Calculated properties

We ran r²SCAN, harmonic, at constant volume on Y6O6(CN2)2Te (P-3m1) and found that its C_V(298 K) from r2SCAN harmonic phonons is 361 J/(mol K). When K2ZnO2 (Ibam) is calculated with r²SCAN+rVV10, harmonic, at constant volume, the C_V(298 K) from r2SCAN harmonic phonons is 110.5 J/(mol K). When AlB12C6N10 (Amm2) is calculated with r²SCAN+rVV10, harmonic, at constant volume, the C_V(298 K) from r2SCAN harmonic phonons is 290 J/(mol K). When SrC2-II (C2/c) is calculated with r²SCAN+rVV10, harmonic, at constant volume, the C_V(298 K) from r2SCAN harmonic phonons is 61.2 J/(mol K). When Al2GeSe (I-42d) is calculated with r²SCAN, harmonic, at constant volume, the C_V(298 K) from r2SCAN harmonic phonons is 89.6 J/(mol K). When tetragonal zircon BiVO4 (I41/amd) is calculated with r²SCAN, harmonic, at constant volume, the C_V(298 K) from r2SCAN harmonic phonons is 115.8 J/(mol K). When PBrCl4 (P4/nmm) is calculated with r²SCAN+rVV10, harmonic, at constant volume, the C_V(298 K) from r2SCAN harmonic phonons is 131.4 J/(mol K). When CaHf5O11 (Cmcm) is calculated with r²SCAN, harmonic, at constant volume, the C_V(298 K) from r2SCAN harmonic phonons is 330 J/(mol K). When NaBiS2 (C2/c) is calculated with r²SCAN, harmonic, at constant volume, the C_V(298 K) from r2SCAN harmonic phonons is 94.8 J/(mol K). We ran r²SCAN, harmonic, at constant volume on Ca18Mg5PtO24 (P-1) and found that its C_V(298 K) from r2SCAN harmonic phonons is 989 J/(mol K). When Ba3MoN4 (Pbca) is calculated with r²SCAN, harmonic, at constant volume, the C_V(298 K) from r2SCAN harmonic phonons is 164.8 J/(mol K). We ran r²SCAN, harmonic, at constant volume on calcite-type InBO3 (element: O) and found that its C_V(298 K) from r2SCAN harmonic phonons is 79.0 J/(mol K). When pyrochlore La2Zr2O7 is calculated with r²SCAN, harmonic, at constant volume, the C_V(298 K) from r2SCAN harmonic phonons is 222 J/(mol K). We ran r²SCAN, harmonic, at constant volume on ZnGa2S4 (Fd-3m) and found that its C_V(298 K) from r2SCAN harmonic phonons is 157.5 J/(mol K). Experiment gives ZnGa2S4 (phase not stated) a heat capacity of 164.6 J/(mol K) (300 K, smoothed values). When Nd4Zn3Ga (R-3m) is calculated with r²SCAN, harmonic, at constant volume, the C_V(298 K) from r2SCAN harmonic phonons is 196.0 J/(mol K). We ran r²SCAN, harmonic, at constant volume on RbZr2N3 (P-3m1) and found that its C_V(298 K) from r2SCAN harmonic phonons is 119.4 J/(mol K).